r²SCAN+rVV10 gives gallium-germanium-selenium glass (5 at.% Ga, 16 at.% Ge and 79 at.% Se) (remark: a learned potential made the glass) a density of 4.212 g/cm³, a Young's modulus of 13.290 GPa, a mean coordination of 2.454, a mean bond length of 2.379 Å and a formation energy of -0.136 eV/atom.
GGA-PBEsol predicts that Fe4Pt3Co [C2/m] has a density of 14.07 g/cm³, a mean distance to the nearest neighbour of 2.556 Å, a lattice constant a of 8.229 Å, a lattice constant b of 3.765 Å, a lattice constant c of 7.405 Å and a β of the conventional cell of 116.8 °.
r²SCAN+rVV10 predicts that ScHfCAs [P63mc, #186] has a density of 8.06 g/cm³, an energy above competing phases of 259 meV/atom, a cohesive energy of 6.53 eV/atom and a states at Fermi level of 0.34 per eV per atom.
r²SCAN gives cobalt-titanium-zirconium-hafnium glass (61 at.% Co, 18 at.% Ti, 11 at.% Zr and 10 at.% Hf) (remark: a learned potential made the glass) a density of 8.634 g/cm³, a mean coordination of 12.35, a mean bond length of 2.704 Å and a formation energy of -0.107 eV/atom.
r²SCAN+U predicts that Pb4Bi3Fe2Cr3O16 [P3m1] has a density of 7.89 g/cm³ and an energy above competing phases of 121 meV/atom.
r²SCAN+rVV10 predicts that LuHfNb3W3O20 [Cmm2] has a density of 6.84 g/cm³, an energy above competing phases of 142 meV/atom and a cohesive energy of 6.81 eV/atom.
r²SCAN predicts that Mg9Hg8Br18 [P-31m, #162] has a density of 5.24 g/cm³, an energy above competing phases of 36 meV/atom and a cohesive energy of 2.52 eV/atom.
r²SCAN predicts that Gd2GaSn [Amm2] has a density of 7.91 g/cm³, an energy above competing phases of 11 meV/atom, a cohesive energy of 4.33 eV/atom and a states at Fermi level of 0.39 per eV per atom.